Calculated properties

crystal, symmetry, functional, result
tetragonal Ga3MgSn4Sr2, P-4m2, DFT (r2SCAN), number of 4s electrons per gallium atom in filled states 1.3; DOS-weighted average of E − EF over occupied Ga 4s states -6.59 eV; number of 4p electrons per gallium atom in filled states 2.3; DOS-weighted average of E − EF over occupied Ga 4p states -3.79 eV; number of 5s electrons per tin atom in filled states 1.4; DOS-weighted average of E − EF over occupied Sn 5s states -7.44 eV
monoclinic ORb2Se2Si, C2/m, r2SCAN+rVV10, number of 4p electrons per rubidium atom in filled states 6.0; Rb 4p-band center vs. VBM (occupied states) -10.24 eV; number of 3p electrons per silicon atom in filled states 1.5; Si 3p-band center vs. VBM (occupied states) -5.00 eV; number of 2p electrons per oxygen atom in filled states 5.1; O 2p-band center vs. VBM (occupied states) -4.37 eV
monoclinic CuFeNiTe3, P21/m, r2SCAN+rVV10, number of 5s electrons per tellurium atom in filled states 1.9; DOS-weighted average of E − EF over occupied Te 5s states -11.59 eV; number of 5p electrons per tellurium atom in filled states 4.4; DOS-weighted average of E − EF over occupied Te 5p states -3.30 eV
monoclinic B2Pd8Sb, C2/m, DFT (r2SCAN), number of 5p electrons per antimony atom in filled states 3.1; DOS-weighted average of E − EF over occupied Sb 5p states -4.69 eV
monoclinic C14H19ClO, P21/m, r2SCAN+rVV10, number of 3p electrons per chlorine atom in filled states 5.2; Cl 3p-band center vs. VBM (occupied states) -2.29 eV
C13H15NO4Zn, P-1, r2SCAN+rVV10, number of 2p electrons per carbon atom in filled states 2.7; C 2p-band center vs. VBM (occupied states) -5.54 eV; number of 2p electrons per oxygen atom in filled states 4.7; O 2p-band center vs. VBM (occupied states) -4.37 eV
rhombohedral CN2OZr6, R3, DFT (r2SCAN), number of 2p electrons per nitrogen atom in filled states 4.1; DOS-weighted average of E − EF over occupied N 2p states -4.59 eV
trigonal Fe8Nb3Rh, P3m1, DFT (r2SCAN), number of 4d electrons per niobium atom in filled states 4.3; DOS-weighted average of E − EF over occupied Nb 4d states -2.57 eV; number of 3d electrons per iron atom in filled states 6.7; DOS-weighted average of E − EF over occupied Fe 3d states -2.66 eV; number of 4d electrons per rhodium atom in filled states 8.3; DOS-weighted average of E − EF over occupied Rh 4d states -2.84 eV
monoclinic Ca5MnO6, C2/m, r2SCAN+U, number of 3d electrons per manganese atom in filled states 5.2; Mn 3d-band center vs. VBM (occupied states) -2.46 eV; number of 2p electrons per oxygen atom in filled states 5.4; O 2p-band center vs. VBM (occupied states) -2.10 eV
monoclinic Ca3Ga3Pd, C2/m, DFT (r2SCAN), number of 4d electrons per palladium atom in filled states 9.4; DOS-weighted average of E − EF over occupied Pd 4d states -3.27 eV; number of 4s electrons per gallium atom in filled states 1.4; DOS-weighted average of E − EF over occupied Ga 4s states -6.10 eV; number of 4p electrons per gallium atom in filled states 2.8; DOS-weighted average of E − EF over occupied Ga 4p states -1.83 eV
monoclinic In3Pd4Ti2, C2/m, DFT (r2SCAN), number of 3d electrons per titanium atom in filled states 2.7; DOS-weighted average of E − EF over occupied Ti 3d states -1.89 eV; number of 4d electrons per palladium atom in filled states 9.3; DOS-weighted average of E − EF over occupied Pd 4d states -3.54 eV; number of 5s electrons per indium atom in filled states 1.1; DOS-weighted average of E − EF over occupied In 5s states -6.41 eV
tetragonal BIn2Pt2Rh4, I4/mmm, DFT (r2SCAN), number of 4d electrons per rhodium atom in filled states 8.3; DOS-weighted average of E − EF over occupied Rh 4d states -2.43 eV; number of 5d electrons per platinum atom in filled states 8.9; DOS-weighted average of E − EF over occupied Pt 5d states -3.64 eV; number of 5s electrons per indium atom in filled states 1.1; DOS-weighted average of E − EF over occupied In 5s states -6.36 eV
monoclinic Ga2Pd3Pt2, C2/m, DFT (r2SCAN), number of 4d electrons per palladium atom in filled states 9.3; DOS-weighted average of E − EF over occupied Pd 4d states -2.92 eV; number of 5d electrons per platinum atom in filled states 9.0; DOS-weighted average of E − EF over occupied Pt 5d states -3.23 eV; number of 4s electrons per gallium atom in filled states 1.1; DOS-weighted average of E − EF over occupied Ga 4s states -7.44 eV
triclinic C15H10Br2ClHgN3O, P-1, r2SCAN+rVV10, number of 2p electrons per nitrogen atom in filled states 3.4; N 2p-band center vs. VBM (occupied states) -5.20 eV; number of 1s electrons per hydrogen atom in filled states 0.7; H 1s-band center vs. VBM (occupied states) -6.34 eV; number of 4p electrons per bromine atom in filled states 5.5; Br 4p-band center vs. VBM (occupied states) -2.03 eV
orthorhombic Ac2CuLaS5, Cmc21, DFT (r2SCAN), number of 5f electrons per actinium atom in filled states 0.4; Ac 5f-band center vs. VBM (occupied states) -2.78 eV; number of 3p electrons per sulfur atom in filled states 4.7; S 3p-band center vs. VBM (occupied states) -3.00 eV
monoclinic ClO4ThV, C2/m, DFT (r2SCAN), number of 6d electrons per thorium atom in filled states 1.3; Th 6d-band center vs. VBM (occupied states) -3.09 eV; number of 5f electrons per thorium atom in filled states 0.6; Th 5f-band center vs. VBM (occupied states) -2.05 eV; number of 3d electrons per vanadium atom in filled states 2.9; V 3d-band center vs. VBM (occupied states) -3.45 eV